First-principles data

Crystal	Symmetry	System	Functional	Remark	Result	experiment
Sr2DyPuO6	P21/c	-	r2SCAN+U	4f levels left out	calculated least direct gap 2.05 eV; calculated band gap with spin-orbit coupling 1.99 eV	-
Rb2Li2HfO4	C2/m	-	DFT (r2SCAN)	-	energy above hull 24 meV/atom; cohesive energy 4.93 eV/atom; density 5.75 g/cm³; formation energy with spin-orbit coupling -2.442 eV/atom	-
AgRhS2	P21/m	-	DFT (r2SCAN)	-	electrons per atom (filled shells, Ag 4d) 9.8; band centre from the valence band top (filled shells, Ag 4d) -3.75 eV; electrons per atom (filled shells, Rh 4d) 7.8; band centre from the valence band top (filled shells, Rh 4d) -2.42 eV; electrons per atom (filled shells, S 3p) 4.5; band centre from the valence band top (filled shells, S 3p) -3.55 eV	-
CaF2(110) (Fm-3m)/Cu2SiSe3(010) (Cc) heterojunction	-	-	r2SCAN+rVV10 with HSE06 band edges	-	valence offset (film less substrate) -5.77 eV; conduction offset (film less substrate) 2.31 eV	-
IrSi(010) (Pnma) on a PtAs2(110) (Pa-3) substrate	-	-	r2SCAN+rVV10	this method failed a lab check: work of separation	work of separation 2.53 J/m²	-
Mo15Se19	P63/m	-	hybrid DFT (HSE06)	-	calculated band gap 0.00 eV	-
Al4PAs2Sb	R3m	-	DFT (LDA)	-	electron effective mass 0.33 electron masses	-
Y3Pt2	P4/mbm	-	DFT (r2SCAN)	-	calculated band gap with spin-orbit coupling 0.00 eV	Y3Pt2 (R-3): band gap = 0 eV (a metal, no gap)
Ta2Ti2WRu3	P4mm	SL with (m, n) = (2, 2)	DFT-PBEsol	-	formation energy -0.44 eV per atom	-
Co2Se3	R-3c	(0001) surface, 10.3 Å film	MS-PBEl	-	density of states within about 0.4 eV of the Fermi level 0.506 states/eV per atom	-
Sc2W2BC2	P1	under biaxial strain of +1.6% in the (001) plane	DFT (LDA)	-	density of states within about 0.4 eV of the Fermi level 0.457 states/eV per atom	-
C15H18N2	P-1	-	r2SCAN+rVV10	-	bulk modulus 11 GPa	-
BeSiSb2	I-42d	-	HSE06 + spin-orbit coupling	-	undoped Seebeck coefficient (600 K) 113 μV/K; undoped Seebeck coefficient (900 K) 78 μV/K	-
monoclinic silver(I) carbonate	-	under biaxial strain of +1.5% in the (010) plane	DFT (r2SCAN)	-	energy relative to the unstrained cell 1.564 meV/atom; mean in-plane stress, positive in tension 1.319 GPa	-
BaMoO3(SeO3)	P21/c	Cl on O's site, site 4e at 0.49 0.15 0.33, in the growth that favours it most	r2SCAN with HSE06 band edges	further charges may be stable	formation energy with Fermi level in mid gap 1.40 eV	-
Hf2CN	P4/nmm	(110) slab, film thickness 4.6 Å	mBEEF	doubtful: it includes the strain energy of another functional's geometry	surface energy 1.70 J/m²	-